## orthorhombic SrPbCa2Zn2S6 [Amm2, #38]
DFT-r2SCAN results
energy of formation: -1.59 eV/atom

## hexagonal NaI [P63/mmc, #194]
DFT-r2SCAN results
energy of formation: -1.43 eV/atom
experiment: NaI (Fm-3m): formation enthalpy -287.8 kJ/mol (298 K)

## orthorhombic Ba4AsBr5 [Immm, #71]
DFT-r2SCAN results
energy of formation: -2.26 eV/atom

## monoclinic C16H10AuN6NaS6 [P21/c, #14]
r2SCAN+rVV10 results
energy of formation: 0.02 eV/atom